Simulation summary

formula  space group  theory  remark  net magnetic moment [μB per formula unit]
Mn6RuPd  #200  DFT-r2SCAN  not the ground state; doubtful  22.32
Ce3Ga3Ge2O10S3  #190  vdW-DF3-opt2  -  3.00